orthorhombic vanadyl molybdate (VMoO₅) [Amm2] by vdW-DF-C09 (remark: another spin order may be lower) -> magnetic moment per formula unit 0.53 μB
tetragonal PbAc₂Th₂O₆ [I4/mmm] by PBEsol -> magnetic moment per formula unit 0.00 μB